DFT results

rhombohedral Cu$_{2}$NiTi$_{3}$S$_{8}$ in R$\bar{3}$m, rhombohedral; r2SCAN; formation energy relative to the convex hull: 0.0 meV/atom; cohesive energy: 4.72 eV atom⁻¹; electronic density of states at the Fermi level N(E$_{F}$): 0.08 per eV per atom; γ$_{bare}$: 2.5 mJ/(mol K²); crystal density: 3.96 g/cc
orthorhombic Ta$_{3}$Pd in Cmmm, orthorhombic; r2SCAN; formation energy relative to the convex hull: 47 meV/atom; cohesive energy: 7.15 eV atom⁻¹; electronic density of states at the Fermi level N(E$_{F}$): 0.92 per eV per atom; γ$_{bare}$: 8.64 mJ/(mol K²); crystal density: 15.77 g/cc; ΔH$_{f}$ (incl. SOC): -0.156 eV atom⁻¹
NbAuB in Cmcm; r2SCAN; formation energy relative to the convex hull: 66 meV/atom; cohesive energy: 5.85 eV atom⁻¹; electronic density of states at the Fermi level N(E$_{F}$): 0.32 per eV per atom; γ$_{bare}$: 2.25 mJ/(mol K²); crystal density: 12.37 g/cc; ΔH$_{f}$ (incl. SOC): -0.513 eV atom⁻¹
Sc2Ni4Zn3 in Cmce; r2SCAN; formation energy relative to the convex hull: 53 meV/atom; cohesive energy: 3.82 eV atom⁻¹; electronic density of states at the Fermi level N(E$_{F}$): 0.52 per eV per atom; γ$_{bare}$: 10.98 mJ/(mol K²); crystal density: 6.87 g/cc
trigonal RbAgRhCl$_{6}$ in P312, trigonal; r2SCAN+rVV10; formation energy relative to the convex hull: 95 meV/atom; cohesive energy: 3.05 eV atom⁻¹; electronic density of states at the Fermi level N(E$_{F}$): 1.04 per eV per atom; γ$_{bare}$: 22.05 mJ/(mol K²); crystal density: 3.28 g/cc
orthorhombic GdNiAl$_{2}$ in Cmcm, orthorhombic; r2SCAN; formation energy relative to the convex hull: 0.0 meV/atom; cohesive energy: 4.60 eV atom⁻¹; electronic density of states at the Fermi level N(E$_{F}$): 0.45 per eV per atom; γ$_{bare}$: 4.28 mJ/(mol K²); crystal density: 6.22 g/cc
monoclinic V$_{5}$Mo$_{7}$ in C2/m, monoclinic; r2SCAN; formation energy relative to the convex hull: 17 meV/atom; cohesive energy: 5.35 eV atom⁻¹; electronic density of states at the Fermi level N(E$_{F}$): 0.57 per eV per atom; γ$_{bare}$: 16.1 mJ/(mol K²); crystal density: 8.80 g/cc
cubic MgMn$_{2}$Te$_{4}$ in Fd$\bar{3}$m, cubic; r2SCAN+rVV10; formation energy relative to the convex hull: 67 meV/atom; cohesive energy: 3.24 eV atom⁻¹; electronic density of states at the Fermi level N(E$_{F}$): 0.40 per eV per atom; γ$_{bare}$: 6.65 mJ/(mol K²); crystal density: 5.34 g/cc; ΔH$_{f}$ (incl. SOC): -0.560 eV atom⁻¹
hexagonal LaNiPt in P$\bar{6}$m2, hexagonal; r2SCAN; formation energy relative to the convex hull: 68 meV/atom; cohesive energy: 5.55 eV atom⁻¹; electronic density of states at the Fermi level N(E$_{F}$): 0.47 per eV per atom; γ$_{bare}$: 3.30 mJ/(mol K²); crystal density: 10.28 g/cc; ΔH$_{f}$ (incl. SOC): -0.776 eV atom⁻¹
monoclinic Ti$_{7}$As$_{4}$ in C2/m, monoclinic; r2SCAN; formation energy relative to the convex hull: 6 meV/atom; cohesive energy: 5.01 eV atom⁻¹; electronic density of states at the Fermi level N(E$_{F}$): 0.64 per eV per atom; γ$_{bare}$: 16.7 mJ/(mol K²); crystal density: 5.93 g/cc
tetragonal SrCu$_{2}$Al$_{9}$ in I4$_{1}$/amd, tetragonal; r2SCAN; formation energy relative to the convex hull: 58 meV/atom; cohesive energy: 3.65 eV atom⁻¹; electronic density of states at the Fermi level N(E$_{F}$): 0.36 per eV per atom; γ$_{bare}$: 10.2 mJ/(mol K²); crystal density: 3.70 g/cc
hexagonal Sc$_{6}$IrSb$_{2}$ in P$\bar{6}$2m, hexagonal; r2SCAN; formation energy relative to the convex hull: 5 meV/atom; cohesive energy: 4.93 eV atom⁻¹; electronic density of states at the Fermi level N(E$_{F}$): 0.57 per eV per atom; γ$_{bare}$: 12.06 mJ/(mol K²); crystal density: 5.81 g/cc; ΔH$_{f}$ (incl. SOC): -0.883 eV atom⁻¹